{"compound": "K2 Mn2 O13 Ta4", "space_group": "C2/m", "method": "r²SCAN", "remark": "another spin order may be lower", "net moment [μB per formula unit]": 10.00}
{"compound": "Hf3 Ir2 Mn1", "space_group": "Cmmm", "method": "r²SCAN", "total magnetic moment per formula unit [μB]": 0.00}
{"compound": "X2-scandium oxyorthosilicate", "space_group": "C2/c", "method": "r²SCAN", "magnetic moment [μB per formula unit]": 0.00}
{"compound": "Br2 Cs1 In1", "space_group": "P4/mmm", "method": "vdW-DF-cx", "total magnetic moment per formula unit [μB]": 0.00}